Simulation summary

Q: What does PBEsol+DMFT give for HfZrTa₂V₄Ge₄ (I4mm)?
A: The Sommerfeld coefficient is 14.06 mJ/(mol K²).

Q: What does r2SCAN give for AgCd2GaS4 (Pmn21)?
A: The vibrational entropy S_vib at T = 50 K is 50.4 J/(mol K), the vibrational entropy S_vib at T = 100 K is 113.6 J/(mol K), the vibrational entropy S_vib at T = 200 K is 213.6 J/(mol K), the vibrational entropy S_vib at T = 298 K is 284.0 J/(mol K), the vibrational entropy S_vib at T = 600 K is 416.8 J/(mol K) and the vibrational entropy S_vib at T = 1000 K is 517.6 J/(mol K).